DFT results

At the LAK level, monoclinic SnGe4C in Cm (uniaxial [001] strain of -1%) shows a DOS within ~0.2 eV of EF of 0.082 states/eV per atom. According to r2SCAN+rVV10, rhombohedral GaCuNiLa in R3m (uniaxial [1-100] strain of +3%) has a DOS within ~0.2 eV of EF of 0.672 states/eV per atom, an average vF of 4.018 10⁵ m/s, an E_strained − E_unstrained of 5.671 meV per atom and a tension-positive uniaxial stress of 3.169 GPa. According to rVV10, monoclinic WSnS4 in Cm has a DOS within ~0.2 eV of EF of 0.347 states/eV per atom, a G_VRH of 16.56 GPa, a Young's modulus (Voigt–Reuss–Hill average) of 42.69 GPa and a VRH Poisson's ratio of 0.289. According to r2SCAN, cubic InPdCuY in F-43m has a DOS within ~0.2 eV of EF of 0.546 states/eV per atom, an average vF of 5.874 10⁵ m/s, a ħω_p (directional average) of 5.345 eV and a mean ρ0 × λ over crystal directions of 11.09 10⁻¹⁶ Ω m². At the optPBE-vdW level, orthorhombic Cu2AlRh in Pmm2 (-1% biaxial strain parallel to (001)) shows a DOS within ~0.2 eV of EF of 0.425 states/eV per atom, an E_strained − E_unstrained of 2.177 meV per atom and an average in-plane stress (tensile positive) of -2.488 GPa. At the r2SCAN level, a (010) film of Ba3IrO6 (about 12 Å thick (on the ordered crystal's own axes), with Se for the outermost O) shows a DOS within ~0.2 eV of EF of 0.311 states/eV per atom, a spin polarization ratio near the Fermi energy of -99.98 % and a highest spin moment of any atom of 1.202 μ_B. According to r2SCAN, hexagonal AgTi6Ge in P-6m2 (lattice fixed to that of Ti6AgSn) (remark: doubtful: the average over energy may be far from the value at the Fermi level itself, and can even change the other way) has a DOS within ~0.2 eV of EF of 1.114 states/eV per atom. According to WC, rock-salt TaC (+0.8% biaxial strain parallel to (001)) has a DOS within ~0.2 eV of EF of 0.316 states/eV per atom and an average vF of 9.506 10⁵ m/s. According to rev-vdW-DF2, the monoclinic WTi4 (010) surface in P21/m (6.9 Å thick layer) has a DOS within ~0.2 eV of EF of 1.576 states/eV per atom. At the HSEsol level, tetragonal In2Zr3Si in P4/mmm shows a DOS within ~0.2 eV of EF of 0.456 states/eV per atom. According to HSE12+SOC, rhombohedral CuNiIrBa in R3m has a DOS within ~0.2 eV of EF of 0.243 states/eV per atom and an average vF of 6.385 10⁵ m/s. According to r2SCAN, TiAl2 in P6422 has a DOS within ~0.2 eV of EF of 1.152 states/eV per atom. According to r2SCAN, Ti2SiC in P4/mmm (-0.5% uniaxial strain along [100]) has a DOS within ~0.2 eV of EF of 0.159 states/eV per atom, an average vF of 4.025 10⁵ m/s, an E_strained − E_unstrained of 0.260 meV per atom and a tension-positive uniaxial stress of -1.216 GPa. At the HSE06 level, YAg in Pm-3m shows a DOS within ~0.2 eV of EF of 0.535 states/eV per atom and an average vF of 6.799 10⁵ m/s. At the r2SCAN level, orthorhombic Mo4WNb2 in Fmm2 (P = 2 GPa) shows a DOS within ~0.2 eV of EF of 0.520 states/eV per atom. According to LDA, B11 TiAu in P4/nmm (+0.8% uniaxial strain along [001]) has a DOS within ~0.2 eV of EF of 0.497 states/eV per atom, an average vF of 4.118 10⁵ m/s, an E_strained − E_unstrained of 0.321 meV per atom and a tension-positive uniaxial stress of 0.962 GPa. According to WC, orthorhombic SnRhIrMn in Pmmm (lattice fixed to that of MnCoIrSn) has a DOS within ~0.2 eV of EF of 0.639 states/eV per atom, an average vF of 3.379 10⁵ m/s, a spin polarization ratio near the Fermi energy of 31.45 % and a highest spin moment of any atom of 3.473 μ_B. At the r2SCAN level, monoclinic NbTaN in Cm shows a DOS within ~0.2 eV of EF of 0.345 states/eV per atom. According to r2SCAN+D3(BJ)+SOC, orthorhombic Al3GaN2Sb2 in Cmm2 has a DOS within ~0.2 eV of EF of 0.210 states/eV per atom. At the r2SCAN+D3(BJ)+SOC level, tetragonal Al2Mo5W in P-4m2 shows a DOS within ~0.2 eV of EF of 0.429 states/eV per atom. According to HSE06, tetragonal Y2SiTe in P4/mmm has a DOS within ~0.2 eV of EF of 0.192 states/eV per atom, an average vF of 5.921 10⁵ m/s, a G_VRH of 38.26 GPa, a Young's modulus (Voigt–Reuss–Hill average) of 96.83 GPa, a second-order elastic constant C11 of 108.6 GPa and a second-order elastic constant C12 of 73.74 GPa. According to r2SCAN, NbB2 in R-3m has a DOS within ~0.2 eV of EF of 0.116 states/eV per atom. According to LDA, the trigonal Al2C (11-20) surface in P-3m1 (4.6 Å thick layer) has a DOS within ~0.2 eV of EF of 0.429 states/eV per atom. According to PBEsol, orthorhombic Al3Cu2Ni in Cmmm has a DOS within ~0.2 eV of EF of 0.205 states/eV per atom and a mean ρ0 × λ over crystal directions of 12.17 10⁻¹⁶ Ω m².